First-principles data

According to r2SCAN, a (1 1 0) slab of orthorhombic CaGaO(BO<sub>3</sub>) [Ccc2] (terminated by Ca over O and B) has a filled surface-state position with respect to the VB maximum of 0.30 eV and an isotropic part of the surface stress tensor (positive for tension) of 0.1 N/m. At the r2SCAN+U level, the (001) surface of ZnMoF5 [C2/c] (ending in half a plane of ZnF over F) shows a filled surface-state position with respect to the VB maximum of 0.93 eV, an onset of empty surface states below the bulk CB edge of 0.31 eV and an isotropic part of the surface stress tensor (positive for tension) of -0.5 N/m. According to r2SCAN, the (110) surface of CdSiN2 [Pna21] (ending in CdN over Cd) has a filled surface-state position with respect to the VB maximum of 0.40 eV, an onset of empty surface states below the bulk CB edge of 0.37 eV and an isotropic part of the surface stress tensor (positive for tension) of 1.0 N/m.